First-principles data

With r2SCAN, we obtain for Cu₂SSe₃SnZn (Cm, monoclinic) (absolute temperature 300 K) a percentage ratio of third-order to harmonic forces under classical thermal sampling of 22, a 100 × τ_4ph⁻¹/τ_total⁻¹ for heat-carrying modes of 15 and a percentage of lattice thermal conductivity from wave-like tunnelling of 2.